{"formula": "Ta3Nb4Au2", "sg": "C2/m", "xc": "r2SCAN", "bulk modulus [GPa]": 193}
{"formula": "Ga5N4Sb", "sg": "Cm", "xc": "r2SCAN+D4+SOC", "remark": "doubtful: it includes the strain energy of another functional's geometry", "energy of formation [eV per atom]": -0.28}
{"formula": "RuHgTlCl6", "sg": "C2", "xc": "r2SCAN+rVV10", "mean Bader basin volume (Tl) [Å³]": 29.8, "mean Bader basin volume (Hg) [Å³]": 21.5, "mean Bader basin volume (Ru) [Å³]": 13.3, "mean Bader basin volume (Cl) [Å³]": 28.4}
{"formula": "Mo3V2Ta", "sg": "P4/mmm", "xc": "r2SCAN", "states at the Fermi level [per eV per atom]": 0.66}
{"formula": "Al5Rh6Ti", "sg": "Cmmm", "xc": "PET-OMat-S (machine-learned potential)", "shear modulus (Hill average) [GPa]": 59.37, "Young's modulus (Hill average) [GPa]": 161.2, "Poisson's ratio (Hill average)": 0.357, "longitudinal speed of sound in a polycrystal [km/s]": 5.767, "transverse speed of sound in a polycrystal [km/s]": 2.719, "elastic Debye temperature [K]": 379.9}
{"formula": "Co2N", "sg": "Pnnm", "case": "biaxially strained by +2.4% in the (001) plane", "xc": "HSE06", "lowest optical phonon at the zone centre (negative if imaginary) [cm⁻¹]": -90.57}
{"formula": "B1 MgO", "case": "Ga_Mg-Al_Mg complex", "xc": "HSE06", "transition level above valence band (+2/0) [eV]": 5.29, "transition level below conduction band (+2/0) [eV]": 1.25}
{"formula": "Ag2GeS3", "sg": "Cmc2_1", "xc": "r2SCAN", "remark": "signs depend on the cell's orientation", "electrons' part of the Pockels coefficient (r51) [pm/V]": 2.25, "electrons' part of the Pockels coefficient (r33) [pm/V]": -1.75, "electrons' part of the Pockels coefficient (r13) [pm/V]": 2.51, "electrons' part of the Pockels coefficient (r23) [pm/V]": 2.31, "electrons' part of the Pockels coefficient (r42) [pm/V]": 2.14}
{"formula": "Pt4Y3Si6", "sg": "P2_1/m", "xc": "r2SCAN", "volume [Å³ per atom]": 17.6}
{"formula": "Zn3Pd2Sr", "sg": "Cmcm", "xc": "r2SCAN", "volume [Å³ per atom]": 19.0}
{"formula": "PuSr2KO6", "sg": "P2_1/c", "xc": "r2SCAN", "theoretical least direct gap [eV]": 2.30, "theoretical band gap with spin-orbit coupling [eV]": 1.62}
{"formula": "Ca3Ge4", "sg": "P63/m", "case": "Sb on Ge's site, site 12i at 0.09 0.35 0.1, in the growth that favours it most", "xc": "r2SCAN with HSE06 band edges", "formation energy with Fermi level at valence band top (charge +1) [eV]": 0.28, "formation energy with Fermi level at valence band top (charge 0) [eV]": 0.97}
{"formula": "Y2CuIn3", "sg": "P3m1", "xc": "r2SCAN", "mean interband ε2 from 800 to 2500 nm": 22}
{"formula": "SrAu2O4", "sg": "I41/a", "xc": "r2SCAN", "distance to the next valence band [eV]": 0.00}
{"formula": "BaCu3In3", "sg": "Pmmn", "xc": "r2SCAN", "colour CIELAB (L*)": 79, "colour CIELAB (a*)": 5, "colour CIELAB (b*)": -1, "colour CIELAB (C*)": 5}
{"formula": "ZnCu2GeSeS3", "sg": "Cm", "xc": "SevenNet-l3i5 (machine-learned potential)", "transverse speed of sound in a polycrystal [km/s]": 2.316, "elastic Debye temperature [K]": 285.7}
{"formula": "Al4Re7Mo", "sg": "P2/m", "xc": "r2SCAN", "shear modulus [GPa]": 146, "Young's modulus [GPa]": 370}
{"formula": "YAgSi2", "sg": "Cmcm", "xc": "r2SCAN", "plasma frequency [eV]": 3.77, "rms Fermi velocity [×10⁵ m/s]": 6.83, "resistivity times mean free path [×10⁻¹⁶ Ω m²]": 24.7, "lowest plasma frequency [eV]": 3.57, "highest plasma frequency [eV]": 4.09, "resistivity times mean free path along best axis [×10⁻¹⁶ Ω m²]": 22.8}
{"formula": "Y8Si3SeS4", "sg": "R-3m", "xc": "r2SCAN", "field gradient Vzz (Si) [×10²¹ V/m²]": 0.14, "field gradient's asymmetry (Si)": 0.02, "field gradient Vzz (Se) [×10²¹ V/m²]": 3.18, "field gradient's asymmetry (Se)": 0.00}
{"formula": "AlGaMgSe4", "sg": "I-4", "case": "electrons as charge carriers", "xc": "HSE06+SOC", "highest power factor over relaxation time (with a coefficient of at least 100 microvolt per K, 300 K) [×10¹⁰ W/(m K² s)]": 1.9, "highest power factor over relaxation time (with a coefficient of at least 100 microvolt per K, 600 K) [×10¹⁰ W/(m K² s)]": 24}
{"formula": "Ga2LiSc2", "sg": "P4/mbm", "xc": "LDA", "density of states within about 0.2 eV of the Fermi level [states/eV per atom]": 0.800}
{"formula": "ScCm2NbO7", "sg": "Imma", "xc": "r2SCAN", "energy of formation [eV per atom]": -3.47}
{"formula": "monoclinic NiP2", "sg": "C2/c", "case": "biaxially strained by -1.5% in the (010) plane", "xc": "PET-OMat-S (machine-learned potential)", "lowest optical phonon at the zone centre (negative if imaginary) [cm⁻¹]": 113.9, "mean lattice thermal conductivity at 300 K [W/(m K)]": 28.48, "mean lattice thermal conductivity at 300 K with a single isotope of each element [W/(m K)]": 29.32}
{"formula": "AgTmSi", "sg": "P-62m", "xc": "r2SCAN", "interband ε2 (0.5 eV)": 23, "interband ε2 (0.75 eV)": 15, "interband ε2 (1 eV)": 18, "interband ε2 (1.25 eV)": 25, "interband ε2 (1.5 eV)": 23, "interband ε2 (2 eV)": 18}